First-principles data

Tl<sub>2</sub>NiGeO<sub>5</sub> (C2/m) by r2SCAN+U -> density 8.38 g/cm³, energy above competing phases 113 meV/atom, states at Fermi level 0.02 per eV per atom
Nb<sub>2</sub>Si (Fddd) by r2SCAN -> density 7.26 g/cm³, energy above competing phases 29 meV/atom, cohesive energy 6.47 eV/atom, states at Fermi level 0.66 per eV per atom